EAM (force field) gives Ti₄Co₃Pt (C2/m) a volume of the conventional unit cell (16 atoms) of 235.5 Å³. r²SCAN+rVV10 predicts that Sr₂HfSiO₆ (Fm3̄m) has a conventional cell volume (Z = 4) of 460.0 Å³. r2SCAN gives RhBe5 (F-43m) a unit cell volume (Z = 4) of 208.3 Å³. r2SCAN predicts that GdHg₂F₈ (I4̄2m) has a volume of the unit cell of 330.4 Å³ and a number of formula units Z of 2. vdW-DF-cx gives bismuthinite (bismuth sulfide) a cell volume of 486.8 Å³ and a number of atoms in the cell of 20. r2SCAN gives SrGePN₃ (C2/m) a volume of the unit cell (24 atoms) of 387.6 Å³. HSE06+D3(BJ) gives BiInS3 (Cm) a conventional cell volume of 230.1 Å³ and a number of formula units Z of 2. PET-OMat-S (machine-learned potential) predicts that ilmenite-type ZnSnO3 (R-3) has a unit cell volume (hexagonal axes, Z = 6) of 357.7 Å³. HSE06 gives NaLaIn₂I₆ (R3) a cell volume (hexagonal axes, Z = 3) of 1391 Å³ and a volume per atom of 46.38 Å³. MACE-MPA-0 (machine-learned potential) gives TiSiO4 (P63mc) a volume of the unit cell of 250.1 Å³ and a number of formula units Z of 2. PBEsol predicts that BaGd₂S₃ (C2/m) has a volume of the unit cell of 286.5 Å³, a number of formula units Z of 2 and a volume per atom of 23.88 Å³. r2SCAN gives L12 YPt₃ a volume of the unit cell (4 atoms) of 68.94 Å³. PET-MAD-S 1.6 (machine-learned potential) predicts that Pd₂GeIn (C222) has a volume of the conventional unit cell of 138.7 Å³ and a number of atoms in the cell of 8. PET-OMat-S (machine-learned potential) gives Mg₂Co₃Ga (P6₃/mmc) a volume of the conventional unit cell of 167.7 Å³ and a number of formula units Z of 2. SevenNet-l3i5 (machine-learned potential) gives Zr₂Co₂Al (Immm) a cell volume V of 162.1 Å³, a number of formula units Z of 2 and a volume per atom of 16.21 Å³. r2SCAN gives TiTaO₄ (Cmc2₁) a unit-cell volume of 297.8 Å³, a number of formula units Z of 4 and a volume per atom of 12.41 Å³.